Within r²SCAN+rVV10, CdZnTeSe (I212121) is found to have a F_vib including zero-point energy at 50 K of 22 meV per atom, a F_vib including zero-point energy at 100 K of 15 meV per atom, a F_vib including zero-point energy at 200 K of -12 meV per atom, a F_vib including zero-point energy at 298 K of -50 meV per atom, a F_vib including zero-point energy at 600 K of -211 meV per atom and a F_vib including zero-point energy at 1000 K of -484 meV per atom.
Within r²SCAN+rVV10, Ba5PtSe4 (#139) is found to have a F_vib including zero-point energy at 50 K of 16 meV per atom, a F_vib including zero-point energy at 100 K of 8 meV per atom, a F_vib including zero-point energy at 200 K of -24 meV per atom, a F_vib including zero-point energy at 298 K of -67 meV per atom, a F_vib including zero-point energy at 600 K of -244 meV per atom and a F_vib including zero-point energy at 1000 K of -540 meV per atom.
SnBr2 (stannous bromide) (#176) was studied in r²SCAN+rVV10, where its F_vib including zero-point energy at 50 K equals 14 meV per atom, its F_vib including zero-point energy at 100 K equals 5 meV per atom, its F_vib including zero-point energy at 200 K equals -30 meV per atom, its F_vib including zero-point energy at 298 K equals -76 meV per atom, its F_vib including zero-point energy at 600 K equals -263 meV per atom and its F_vib including zero-point energy at 1000 K equals -570 meV per atom.
CoFeS2 (#39) was studied in r²SCAN+rVV10, where its F_vib including zero-point energy at 50 K equals 42 meV per atom, its F_vib including zero-point energy at 100 K equals 39 meV per atom, its F_vib including zero-point energy at 200 K equals 25 meV per atom, its F_vib including zero-point energy at 298 K equals 1 meV per atom, its F_vib including zero-point energy at 600 K equals -114 meV per atom and its F_vib including zero-point energy at 1000 K equals -325 meV per atom.
CrCoPt2 (#123) was studied in DFT (r2SCAN), where its F_vib including zero-point energy at 50 K equals 30 meV per atom, its F_vib including zero-point energy at 100 K equals 26 meV per atom, its F_vib including zero-point energy at 200 K equals 8 meV per atom, its F_vib including zero-point energy at 298 K equals -22 meV per atom, its F_vib including zero-point energy at 600 K equals -157 meV per atom and its F_vib including zero-point energy at 1000 K equals -394 meV per atom.
Within r²SCAN+U, MnAlIrO6 (P-31c) is found to have a F_vib including zero-point energy at 50 K of 77 meV per atom, a F_vib including zero-point energy at 100 K of 76 meV per atom, a F_vib including zero-point energy at 200 K of 71 meV per atom, a F_vib including zero-point energy at 298 K of 59 meV per atom, a F_vib including zero-point energy at 600 K of -11 meV per atom and a F_vib including zero-point energy at 1000 K of -158 meV per atom.
Within DFT (r2SCAN), alpha-gallium(III) oxide is found to have a F_vib including zero-point energy at 50 K of 72 meV per atom, a F_vib including zero-point energy at 100 K of 71 meV per atom, a F_vib including zero-point energy at 200 K of 65 meV per atom, a F_vib including zero-point energy at 298 K of 51 meV per atom, a F_vib including zero-point energy at 600 K of -25 meV per atom and a F_vib including zero-point energy at 1000 K of -181 meV per atom.
BeCdSn2As4 (I-4) was studied in r²SCAN+rVV10, where its F_vib including zero-point energy at 50 K equals 34 meV per atom, its F_vib including zero-point energy at 100 K equals 29 meV per atom, its F_vib including zero-point energy at 200 K equals 9 meV per atom, its F_vib including zero-point energy at 298 K equals -21 meV per atom, its F_vib including zero-point energy at 600 K equals -157 meV per atom and its F_vib including zero-point energy at 1000 K equals -395 meV per atom.
V(SeO3)2 (#14) was studied in r²SCAN+U, where its F_vib including zero-point energy at 50 K equals 71 meV per atom, its F_vib including zero-point energy at 100 K equals 69 meV per atom, its F_vib including zero-point energy at 200 K equals 59 meV per atom, its F_vib including zero-point energy at 298 K equals 42 meV per atom, its F_vib including zero-point energy at 600 K equals -44 meV per atom and its F_vib including zero-point energy at 1000 K equals -214 meV per atom.
Within r²SCAN+U, CaSc2VO6 (P1) is found to have a F_vib including zero-point energy at 50 K of 67 meV per atom, a F_vib including zero-point energy at 100 K of 66 meV per atom, a F_vib including zero-point energy at 200 K of 59 meV per atom, a F_vib including zero-point energy at 298 K of 45 meV per atom, a F_vib including zero-point energy at 600 K of -35 meV per atom and a F_vib including zero-point energy at 1000 K of -196 meV per atom.
CaLa2FeO6 (#2) was studied in r²SCAN+U, where its F_vib including zero-point energy at 50 K equals 59 meV per atom, its F_vib including zero-point energy at 100 K equals 57 meV per atom, its F_vib including zero-point energy at 200 K equals 46 meV per atom, its F_vib including zero-point energy at 298 K equals 27 meV per atom, its F_vib including zero-point energy at 600 K equals -69 meV per atom and its F_vib including zero-point energy at 1000 K equals -251 meV per atom.
Rb2MnTe2 (#72) was studied in r²SCAN+rVV10, where its F_vib including zero-point energy at 50 K equals 15 meV per atom, its F_vib including zero-point energy at 100 K equals 6 meV per atom, its F_vib including zero-point energy at 200 K equals -28 meV per atom, its F_vib including zero-point energy at 298 K equals -73 meV per atom, its F_vib including zero-point energy at 600 K equals -256 meV per atom and its F_vib including zero-point energy at 1000 K equals -560 meV per atom.
Within DFT (r2SCAN), 3R-calcium disilicide is found to have a F_vib including zero-point energy at 50 K of 46 meV per atom, a F_vib including zero-point energy at 100 K of 45 meV per atom, a F_vib including zero-point energy at 200 K of 33 meV per atom, a F_vib including zero-point energy at 298 K of 12 meV per atom, a F_vib including zero-point energy at 600 K of -92 meV per atom and a F_vib including zero-point energy at 1000 K of -288 meV per atom.
Within DFT (r2SCAN), K3SmGa3B12S12I (P6322) is found to have a F_vib including zero-point energy at 50 K of 75 meV per atom, a F_vib including zero-point energy at 100 K of 71 meV per atom, a F_vib including zero-point energy at 200 K of 59 meV per atom, a F_vib including zero-point energy at 298 K of 39 meV per atom, a F_vib including zero-point energy at 600 K of -56 meV per atom and a F_vib including zero-point energy at 1000 K of -236 meV per atom.
Within DFT (r2SCAN), X1-holmium monosilicate is found to have a F_vib including zero-point energy at 50 K of 75 meV per atom, a F_vib including zero-point energy at 100 K of 73 meV per atom, a F_vib including zero-point energy at 200 K of 64 meV per atom, a F_vib including zero-point energy at 298 K of 48 meV per atom, a F_vib including zero-point energy at 600 K of -36 meV per atom and a F_vib including zero-point energy at 1000 K of -202 meV per atom.
Ba2TbNbO6 (#87) was studied in DFT (r2SCAN), where its F_vib including zero-point energy at 50 K equals 50 meV per atom, its F_vib including zero-point energy at 100 K equals 47 meV per atom, its F_vib including zero-point energy at 200 K equals 33 meV per atom, its F_vib including zero-point energy at 298 K equals 9 meV per atom, its F_vib including zero-point energy at 600 K equals -101 meV per atom and its F_vib including zero-point energy at 1000 K equals -305 meV per atom.